{"compound": "YRu2Si2", "space_group": "I4/mmm", "method": "PBE", "conventional cell volume (10 atoms) [Å³]": 168.2, "volume per atom [Å³]": 16.82}
{"compound": "AgKIn2O2", "space_group": "Cm", "method": "MACE-MPA-0 (machine-learned potential)", "unit cell volume (Z = 2) [Å³]": 286.9, "volume per atom [Å³]": 23.90}
{"compound": "TiRhIr2Al8", "space_group": "P4/mmm", "method": "optB88-vdW", "unit-cell volume [Å³]": 219.1, "number of atoms in the cell": 12}
{"compound": "Ba3B2N4", "space_group": "C2/m", "method": "PBE", "unit cell volume (36 atoms) [Å³]": 740.5}
{"compound": "ZnSiP2", "space_group": "P-4m2", "method": "HSEsol", "unit cell volume (4 atoms) [Å³]": 74.52}
{"compound": "CaTaAs2F13", "space_group": "P1", "method": "r²SCAN", "cell volume V [Å³]": 281.4, "number of atoms in the cell": 17, "volume per atom [Å³]": 16.55}
{"compound": "ZnCl2", "space_group": "I-42d", "method": "WC", "remark": "doubtful: it relaxed to a cell whose proportions differ from the given one's by over 8%", "cell volume V [Å³]": 322.9, "number of formula units Z": 4, "volume per atom [Å³]": 26.91}
{"compound": "ScY2AlO6", "space_group": "P-6m2", "method": "PBE", "unit-cell volume (10 atoms) [Å³]": 128.9}
{"compound": "BaAu2O4", "space_group": "I41/a", "method": "PBEsol", "volume of the conventional unit cell [Å³]": 430.2, "number of atoms in the cell": 28, "volume per atom [Å³]": 15.36}
{"compound": "Ba2HfIrO6", "space_group": "P63/mmc", "method": "r²SCAN", "unit cell volume (Z = 8) [Å³]": 1152, "volume per atom [Å³]": 14.40}
{"compound": "InBSb2", "space_group": "P3m1", "method": "PET-OMat-S (machine-learned potential)", "cell volume [Å³]": 103.5, "number of formula units Z": 1}
{"compound": "delta-AuSn", "space_group": "P63/mmc", "method": "PBE", "volume of the conventional unit cell (Z = 2) [Å³]": 95.43}
{"compound": "CsSbSe2", "space_group": "P21/c", "method": "PBEsol", "cell volume V [Å³]": 554.2, "number of atoms in the cell": 16}
{"compound": "Cs2BaTiS4", "space_group": "P-3m1", "method": "PBE", "conventional cell volume (Z = 1) [Å³]": 242.5, "volume per atom [Å³]": 30.31}
{"compound": "TiMoCoAu", "space_group": "P4mm", "method": "PBE", "volume of the unit cell [Å³]": 60.05, "number of atoms in the cell": 4}
{"compound": "SnNbS2", "space_group": "P63/mmc", "method": "r2SCAN+rVV10", "conventional cell volume (8 atoms) [Å³]": 166.6}